DFT results

With r²SCAN with HSE06 band edges, we obtain for the Ru interstitial (Ru_i) in diamond-cubic Ge (space group Fd-3m, #227) (remark: further charges may be stable) a lattice relaxation energy for hole capture by the -1 charge state of 0.21 eV and a 300 K emission peak width (FWHM) for capture of a VBM hole by the -1 charge state of 0.25 eV.